Calculated properties

1. marcasite-type RuP₂ in Pnnm, free carriers (electrons): HSE06 with spin–orbit coupling S (600 K, doping 1e+18 cm⁻³) -596 uV/K, S (600 K, doping 1e+19 cm⁻³) -399 uV/K, S (600 K, doping 1e+20 cm⁻³) -209 uV/K, S (600 K, doping 1e+21 cm⁻³) -70 uV/K
2. SrCu₄Bi in F-43m: r2SCAN meta-GGA V_zz(Sr) 0.00 ×10²¹ V/m², V_zz(Cu) -5.34 ×10²¹ V/m², EFG asymmetry parameter η at the Cu site 0.00, Cu quadrupolar coupling magnitude 28.4 MHz, highest Cu NQR frequency 14.2 MHz, V_zz(Bi) 0.00 ×10²¹ V/m²